Simulation summary

| crystal | space group | case | theory | remark | HSE06 diffusion barrier for interstitial copper along the most favourable path [eV] |
|---|---|---|---|---|---|
| orthorhombic SrGd2BeO5 | Pna21 | ion: Cu, by: interstitial, directions: 1 | a search for hops corrected in HSE06 (with a learned potential, which alone relaxed some or all structures) | here with no correction for the supercell's size | 0.903 |
| orthorhombic Hf2ZrN4 | Pnma | ion: Cu, by: interstitial, directions: 1 | a search for hops corrected in HSE06 (with a learned potential, which alone relaxed some or all structures) | - | 0.954 |